DFT results

Compound & Space group & Functional & Remark & Result \\
\hline
rock-salt MgS & Fm-3m & MACE-MPA-0 (machine-learned potential) & - & unit cell volume (Z = 4) 141.8 Å³ \\
Zn$_2$Ga$_2$O$_5$ & Pbca & DFT (r2SCAN) & - & conventional cell volume 769.7 Å³; number of atoms in the cell 72; volume per atom 10.69 Å³ \\
C$_5$H$_2$N$_3$Cl & P1 & r2SCAN+D4 & - & volume of the conventional unit cell 141.1 Å³; number of atoms in the cell 11 \\
VCl2·2H2O & Cmcm & r2SCAN+rVV10 & - & cell volume 419.4 Å³; number of atoms in the cell 36 \\
Mg$_2$Ge & P4/nmm & DFT (r2SCAN) & - & volume of the unit cell (Z = 2) 122.0 Å³ \\
V$_8$O$_8$(CO$_2$)F$_8$ & P-1 & r2SCAN+U & - & unit-cell volume (Z = 1) 326.2 Å³; volume per atom 12.08 Å³ \\
MnFe$_2$PtNi$_2$ & P4mm & DFT (PBEsol) & not the ground state & unit cell volume (Z = 1) 72.00 Å³ \\
SrGaC$_3$ & P6/mmm & DFT (r2SCAN) & - & unit cell volume 152.3 Å³; number of formula units Z 2 \\